When Co incorporated on the Sn sublattice in kiddcreekite Cu6SnWS8 (under the most favorable growth conditions for the defect) is calculated with r²SCAN with HSE06 band edges (remark: further charges may be stable), the formation energy (charge +1, Fermi level at VBM) is -0.24 eV and the formation energy (charge -2, Fermi level at VBM) is 2.67 eV.

When a vacancy on the Ge sublattice in Y4Ti3GeO14 (space group R-3m) (under the most favorable growth conditions for the defect) is calculated with r²SCAN with HSE06 band edges, the formation energy (charge -4, Fermi level at VBM) is 12.81 eV.

We ran r²SCAN+rVV10 with HSE06 band edges on N incorporated on the Se sublattice in Zn3Te2Se (space group Cc) (under the most favorable growth conditions for the defect) and found that its formation energy (charge 0, Fermi level at VBM) is 2.41 eV and its formation energy (charge -1, Fermi level at VBM) is 2.47 eV.

We ran r²SCAN+rVV10 with HSE06 band edges on a vacancy on the Al sublattice in ordered AlSb0.25As0.75 (space group P-43m) (under the most favorable growth conditions for the defect) (remark: further charges may be stable) and found that its formation energy (charge -3, Fermi level at VBM) is 6.37 eV.

We ran r²SCAN with HSE06 band edges on interstitial H in TiGeO4 (space group P21/c) (in the growth that favours it most) (remark: further charges may be stable) and found that its formation energy (charge +1, Fermi level at VBM) is -1.78 eV and its formation energy (charge 0, Fermi level at VBM) is 1.25 eV.

When a Bi interstitial in Bi6SeO12 (space group R-3) (Δμ from equilibrium with the host's decomposition products) is calculated with r²SCAN with HSE06 band edges (remark: further charges may be stable), the formation energy (charge +5, Fermi level at VBM) is -2.31 eV, the formation energy (charge +4, Fermi level at VBM) is -1.53 eV, the formation energy (charge +3, Fermi level at VBM) is -0.99 eV, the formation energy (charge +2, Fermi level at VBM) is -0.13 eV and the formation energy (charge +1, Fermi level at VBM) is 0.84 eV.

We ran r²SCAN+rVV10 with HSE06 band edges on Ti on Al's site in AlICl6 (space group P21) (in equilibrium with the phases into which the crystal would decompose) and found that its formation energy (charge +1, Fermi level at VBM) is -0.06 eV, its formation energy (charge 0, Fermi level at VBM) is 1.69 eV and its formation energy (charge -1, Fermi level at VBM) is 3.11 eV.

When Co incorporated on the Ti sublattice in Ruddlesden–Popper NaNdTiO4 (space group P4/nmm) (under the most favorable growth conditions for the defect) is calculated with r²SCAN with HSE06 band edges (remark: further charges may be stable; The perfect crystal gains by a distortion that a defect or a carrier set off in another calculation, so it is probably unstable at 0 K, and these numbers are for the undistorted form), the formation energy (charge +2, Fermi level at VBM) is -0.47 eV, the formation energy (charge 0, Fermi level at VBM) is 0.98 eV, the formation energy (charge -1, Fermi level at VBM) is 2.79 eV and the formation energy (charge -2, Fermi level at VBM) is 6.44 eV.

When Cl incorporated on the O sublattice in Pb4O(BO3)(PO4) (space group P21/c) (at (0.21, 0.72, 0.16), Wyckoff 4e, for the growth condition that minimizes the defect's E_f) is calculated with r²SCAN with HSE06 band edges (remark: further charges may be stable), the formation energy (charge +1, Fermi level at VBM) is -0.75 eV, the formation energy (charge 0, Fermi level at VBM) is 2.50 eV and the formation energy (charge -1, Fermi level at VBM) is 4.91 eV.

We ran r²SCAN with HSE06 band edges on Dy incorporated on the K sublattice in K2ZrGe2O7 (space group C2/c) (under the most favorable growth conditions for the defect) (remark: further charges may be stable) and found that its formation energy (charge +2, Fermi level at VBM) is -4.80 eV, its formation energy (charge +1, Fermi level at VBM) is -0.48 eV and its formation energy (charge 0, Fermi level at VBM) is 2.91 eV.

When a vacancy on the O sublattice in ZnGa2O4 (space group Imma) (Wyckoff position 8h (0, 0.01, 0.24), at the chemical potential limit most favourable to the defect) is calculated with r²SCAN with HSE06 band edges (remark: further charges may be stable), the formation energy (charge +2, Fermi level at VBM) is -2.84 eV, the formation energy (charge +1, Fermi level at VBM) is -0.74 eV and the formation energy (charge 0, Fermi level at VBM) is 1.46 eV.

We ran r²SCAN with HSE06 band edges on a Te interstitial in Pr2O2Te (space group I4/mmm) (under the most favorable growth conditions for the defect) (remark: further charges may be stable) and found that its formation energy (charge 0, Fermi level at VBM) is 1.98 eV.

We ran r²SCAN with HSE06 band edges on Cl incorporated on the O sublattice in ZrSi2O6 (space group C2/c) (at (0.14, 0.26, 0.21), Wyckoff 8f, defect E_form minimized over allowed chemical potentials) (remark: further charges may be stable) and found that its formation energy (charge +1, Fermi level at VBM) is -2.87 eV, its formation energy (charge 0, Fermi level at VBM) is 1.77 eV and its formation energy (charge -1, Fermi level at VBM) is 7.89 eV.

We ran r²SCAN+rVV10 with HSE06 band edges on a vacancy on the Y sublattice in BaYCuSe3 (space group Cmcm) (under the most favorable growth conditions for the defect) and found that its formation energy (charge +1, Fermi level at VBM) is 2.50 eV and its formation energy (charge -3, Fermi level at VBM) is 4.07 eV.

We ran r²SCAN+rVV10 with HSE06 band edges on F incorporated on the Se sublattice in ordered CdTe0.875Se0.125 (space group F-43m) (under the most favorable growth conditions for the defect) and found that its formation energy (charge +1, Fermi level at VBM) is 0.55 eV and its formation energy (charge -1, Fermi level at VBM) is 2.80 eV.

When Li incorporated on the Be sublattice in BeCdSn2As4 (space group I-4) (under the most favorable growth conditions for the defect) is calculated with r²SCAN+rVV10 with HSE06 band edges, the formation energy (charge 0, Fermi level at VBM) is 0.71 eV and the formation energy (charge -1, Fermi level at VBM) is 0.74 eV.

We ran r²SCAN+rVV10 with HSE06 band edges on In on Zn's site in AgZn2InTe4 (space group I-42m) (in the growth that favours it most) (remark: further charges may be stable) and found that its formation energy (charge +1, Fermi level at VBM) is -0.48 eV and its formation energy (charge -1, Fermi level at VBM) is 2.74 eV.

When Mn incorporated on the Zn sublattice in ZnGeAsP (space group Cc) (under the most favorable growth conditions for the defect) is calculated with r²SCAN with HSE06 band edges (remark: further charges may be stable), the formation energy (charge -1, Fermi level at VBM) is 1.90 eV and the formation energy (charge -2, Fermi level at VBM) is 3.87 eV.

We ran r²SCAN with HSE06 band edges on a Si interstitial in Ga2SiS (space group I-42d) (under the most favorable growth conditions for the defect) and found that its formation energy (charge -2, Fermi level at VBM) is 5.86 eV.

When S incorporated on the O sublattice in Bi2O3 (space group P21/c) (at (0.07, 0.13, 0.82), Wyckoff 4e, for the growth condition that minimizes the defect's E_f) is calculated with r²SCAN with HSE06 band edges (remark: further charges may be stable), the formation energy (charge +4, Fermi level at VBM) is -1.33 eV, the formation energy (charge +3, Fermi level at VBM) is -1.28 eV, the formation energy (charge +2, Fermi level at VBM) is -0.47 eV, the formation energy (charge +1, Fermi level at VBM) is 0.69 eV and the formation energy (charge 0, Fermi level at VBM) is 1.31 eV.

We ran r²SCAN with HSE06 band edges on Ni incorporated on the Ag sublattice in BaAgSF (space group P4/nmm) (under the most favorable growth conditions for the defect) (remark: further charges may be stable) and found that its formation energy (charge +1, Fermi level at VBM) is -0.48 eV, its formation energy (charge 0, Fermi level at VBM) is 0.76 eV and its formation energy (charge -1, Fermi level at VBM) is 2.81 eV.

When F on Te's site in Ba2YGaTe5 (space group Cmc21) (site 4a at 0 0.35 0.68, in the growth that favours it most) is calculated with r²SCAN+rVV10 with HSE06 band edges, the formation energy (charge +1, Fermi level at VBM) is 0.60 eV and the formation energy (charge 0, Fermi level at VBM) is 1.67 eV.

We ran r²SCAN with HSE06 band edges on Zn vacancy in AgZn2GaO4 (space group I-42m) (in equilibrium with the phases into which the crystal would decompose) and found that its formation energy (charge -2, Fermi level at VBM) is 4.84 eV.

When Al incorporated on the Pb sublattice in Rb2PbO3 (space group Pnma) (under the most favorable growth conditions for the defect) is calculated with r²SCAN with HSE06 band edges, the formation energy (charge +1, Fermi level at VBM) is 0.48 eV, the formation energy (charge 0, Fermi level at VBM) is 1.81 eV and the formation energy (charge -1, Fermi level at VBM) is 3.73 eV.

When K on Ba's site in BaLa2O4 (space group Pnma) (in the growth that favours it most) is calculated with r²SCAN with HSE06 band edges (remark: further charges may be stable), the formation energy (charge -1, Fermi level at VBM) is 1.80 eV.

We ran r²SCAN with HSE06 band edges on interstitial H in ZnSiAsP (space group Cc) (in the growth that favours it most) and found that its formation energy (charge +1, Fermi level at VBM) is 0.94 eV and its formation energy (charge -1, Fermi level at VBM) is 2.99 eV.

We ran r²SCAN+rVV10 with HSE06 band edges on N incorporated on the Se sublattice in ordered Cd0.5Zn0.5Se (space group Cm) (Wyck. 2a, frac. coords. 0.67 0 0.53, most defect-favoring growth limit) and found that its formation energy (charge +1, Fermi level at VBM) is 3.68 eV, its formation energy (charge 0, Fermi level at VBM) is 3.11 eV and its formation energy (charge -1, Fermi level at VBM) is 3.19 eV.

We ran r²SCAN with HSE06 band edges on Al incorporated on the Zn sublattice in SrZnAsF (space group P4/nmm) (under the most favorable growth conditions for the defect) (remark: further charges may be stable) and found that its formation energy (charge +1, Fermi level at VBM) is -0.68 eV and its formation energy (charge 0, Fermi level at VBM) is 0.81 eV.

We ran r²SCAN with HSE06 band edges on Mn incorporated on the Ba sublattice in cubic BaF2 (under the most favorable growth conditions for the defect) and found that its formation energy (charge +2, Fermi level at VBM) is -5.55 eV, its formation energy (charge +1, Fermi level at VBM) is -2.69 eV, its formation energy (charge -1, Fermi level at VBM) is 8.59 eV, its formation energy (charge -2, Fermi level at VBM) is 16.52 eV and its formation energy (charge -3, Fermi level at VBM) is 25.24 eV.

We ran r²SCAN with HSE06 band edges on Co incorporated on the Cu sublattice in CuInSeS (space group Cc) (under the most favorable growth conditions for the defect) (remark: further charges may be stable) and found that its formation energy (charge +1, Fermi level at VBM) is -0.43 eV and its formation energy (charge 0, Fermi level at VBM) is 0.50 eV.

When S on Se's site in Te2Se (space group P63mc) (in the growth that favours it most) is calculated with r²SCAN+rVV10 with HSE06 band edges, the formation energy (charge +2, Fermi level at VBM) is 0.16 eV, the formation energy (charge +1, Fermi level at VBM) is 0.86 eV, the formation energy (charge 0, Fermi level at VBM) is 0.12 eV and the formation energy (charge -2, Fermi level at VBM) is 2.27 eV.

We ran r²SCAN with HSE06 band edges on Ba on K's site in KNa2YSi6O15 (space group Imma) (in the growth that favours it most) (remark: further charges may be stable) and found that its formation energy (charge +1, Fermi level at VBM) is -4.44 eV and its formation energy (charge -1, Fermi level at VBM) is 8.64 eV.